DFT results

r2SCAN+rVV10 gives monoclinic SnTaO₄ (C2/c) a unit cell volume of 599.0 Å³ and a number of formula units Z of 8.
mBEEF predicts that Ti4Nb3 (R-3m) has a volume of the conventional unit cell (hexagonal axes, 21 atoms) of 359.5 Å³.
PET-MAD-S 1.6 (machine-learned potential) gives CuAu-ordered GaAlAs2 (P-4m2) a cell volume of 91.53 Å³, a number of formula units Z of 1 and a volume per atom of 22.88 Å³.
MACE-MPA-0 (machine-learned potential) predicts that cubic KSbF₆ (potassium antimony hexafluoride) (Fm3̄m) has a cell volume V (32 atoms) of 797.3 Å³ and a volume per atom of 24.92 Å³.